DFT results

crystal; symmetry; method; result
Sr3CaRu4P4; I4mm; optB88-vdW; "unit cell volume 564.5 Å³; number of formula units Z 2; volume per atom 23.52 Å³"
BaTmCuFeO5; P4mm; DFT-r2SCAN; "unit cell volume 113.4 Å³; number of formula units Z 1; volume per atom 12.60 Å³"
Ca2IrAu; P4/mmm; DFT-r2SCAN; "unit cell volume 85.60 Å³; number of atoms in the cell 4"
Mn2Fe3; Fmmm; PET-OMat-S (machine-learned potential); "unit cell volume 224.0 Å³; number of atoms in the cell 20"
fcc copper; -; DFT-r2SCAN; "unit cell volume 45.78 Å³; number of atoms in the cell 4; volume per atom 11.45 Å³"
CdHgZn2Te4; Pm; DFT-r2SCAN; "unit cell volume 255.1 Å³; number of formula units Z 1"
Li2PoBr6; P-31m; r2SCAN+rVV10; unit cell volume (Z = 1) 252.4 Å³
CsRbCu2O4; Amm2; DFT-PBEsol; "unit cell volume 328.1 Å³; number of formula units Z 2"